La15Mg4Al (#123); r2SCAN; mean net atomic charge of La from Bader analysis 0.24 e; mean net atomic charge of Mg from Bader analysis -0.50 e; mean net atomic charge of Al from Bader analysis -1.53 e
LiSr2CoN2 (#136); r2SCAN and HSE06; high-frequency dielectric constant ε∞ 5.71; ε0 − ε∞ 9.46; optical index n 2.39; refractive index anisotropy (Δn) 0.081; below-gap reflectance 0.168; electronic polarizability αe 15.5 Å³ per formula unit
KMo3S3 (#176); r2SCAN with spin–orbit coupling (remark: The undoped crystal's own electrons and holes change the coefficient by 10 μV/K or more up to 10²⁰ per cm³ at 300 K, up to 10²⁰ at 600 K and up to 10²⁰ at 900 K, and the second set's often at heavier doping and lower temperature too. Those values, of which some even have their sign reversed, hang on the overlap, and on giving electrons and holes the same relaxation time. r2SCAN can close a real gap. HSE06 gives these bands no gap); intrinsic Seebeck coefficient along the a axis at 300 K 26 uV/K; intrinsic Seebeck coefficient along the a axis at 600 K 7 uV/K; intrinsic Seebeck coefficient along the a axis at 900 K -123 uV/K; intrinsic Seebeck coefficient along the c axis at 300 K 0 uV/K; intrinsic Seebeck coefficient along the c axis at 600 K -2 uV/K; intrinsic Seebeck coefficient along the c axis at 900 K -3 uV/K
Al4GaN5 (I-4); r2SCAN; transverse wave speed cT in a polycrystalline solid 5.746 km/s; elastic Debye temperature θD 864.0 K
Mg3Cr2Al18 (Fd-3m); r2SCAN; bulk modulus 88 GPa
NiFe3O6 (#65), uniaxially strained by -4.5% along [001]; r2SCAN (remark: doubtful); magnetic moment 0.52 μB per atom
double perovskite Ba2CaIrO6; r2SCAN; asymmetry parameter of the electric field gradient at O 0.00; magnitude of the O quadrupole coupling constant 4.06 MHz; highest NQR transition frequency for O 1.22 MHz
CaNb2O6 (#60), (100)-oriented surface, outermost layer half a plane of Ca, subsurface O, from the bulk band edges; HSE06; VBM depth below vacuum 4.69 eV